Computed values

## Ge(110) covered by YSi
DFT-r2SCAN results
γ_int: -0.81 J/m²

## GaN(0001̄) covered by MoIr
DFT-r2SCAN results
γ_int: 2.23 J/m²

## V3Si on Si(001), with segregated La
DFT-r2SCAN results
γ_int: 0.73 J/m²

## Ge(110) covered by ScPt
DFT-r2SCAN results
γ_int: 0.41 J/m²

## AlAs(110) covered by ZrSi₂
DFT-r2SCAN results
γ_int: 0.90 J/m²

## ZnO(0001) covered by ScP
DFT-r2SCAN results
γ_int: -2.49 J/m²

## N-terminated diamond(001) covered by ZrC
DFT-r2SCAN results
γ_int: 3.83 J/m²

## AlGaN₂(101̄0) covered by PdTe₂
DFT-r2SCAN results
γ_int: 1.74 J/m²

## Ga₂AsP(110) covered by YZn₃
DFT-r2SCAN results
γ_int: 0.49 J/m²

## Nb5Si3 on Si(001), with segregated Be
DFT-r2SCAN results
γ_int: 1.48 J/m²

## 6H-SiC(0001̄) covered by V
DFT-r2SCAN results
γ_int: 0.70 J/m²

## GaAs(001) covered by CoGa₃
DFT-r2SCAN results
γ_int: 0.95 J/m²

## InGaP₂(001) covered by Zr₅Ge₃
DFT-r2SCAN results
γ_int: -0.19 J/m²

## 6H-SiC(0001) covered by ZrBi
DFT-r2SCAN results
γ_int: 1.54 J/m²

## GaP(001) covered by LaSi₂
DFT-r2SCAN results
γ_int: 0.153 J/m²

## 4H-SiC(0001) covered by CuGa₂
DFT-r2SCAN results
γ_int: 1.03 J/m²

## AuCu3 on α-Ga2O3(11-20)
DFT-r2SCAN results
γ_int: 2.02 J/m²

## PdGe on AlN(10-10)
DFT-r2SCAN results
γ_int: 2.17 J/m²

## SiGe(001) covered by TaAl₃
DFT-r2SCAN results
γ_int: 1.10 J/m²

## Ge(001) covered by ZrZn
DFT-r2SCAN results
γ_int: 0.10 J/m²

## H-terminated diamond(111) covered by NbIr
DFT-r2SCAN results
γ_int: 1.37 J/m²

## 6H-SiC(0001̄) covered by Mg₃La
DFT-r2SCAN results
γ_int: 1.06 J/m²

## SiGe(001) covered by VPt₃
DFT-r2SCAN results
γ_int: -0.56 J/m²

## 3C-SiC(001) covered by Ta
DFT-r2SCAN results
γ_int: 1.14 J/m²